Simulation summary

- FeCo₂Ni₂ in I4mm, tetragonal: PET-OMat-S (machine-learned potential) bulk modulus 167 GPa
- SrNiZn2 in Cmcm: r2SCAN bulk modulus 52 GPa
- Sc₄CSeS₂ in P-1, triclinic: PET-OMAD-S (machine-learned potential) bulk modulus 109 GPa
- ScCu₄ZnAl₂ in P4/mmm, tetragonal: r2SCAN bulk modulus 120 GPa
- Hf2CTe in R3m: r2SCAN bulk modulus 150 GPa
- Nb₃PSe₃ in P6₃/m, hexagonal: r2SCAN bulk modulus 85 GPa
- NbAuZn₄ in P6/mmm, hexagonal: r2SCAN bulk modulus 128 GPa
- VFePt₂ in P4/mmm, tetragonal: r2SCAN bulk modulus 213 GPa
- Ca₆IrPt in P-31c, trigonal: r2SCAN bulk modulus 27 GPa
- HoIr2Si2 in I4/mmm: r2SCAN bulk modulus 193 GPa
- PdAl2 in P-62m: MACE-MPA-0 (machine-learned potential) bulk modulus 123 GPa
- La₂CoZnTe in P4/mmm, tetragonal: r2SCAN+rVV10 bulk modulus 64 GPa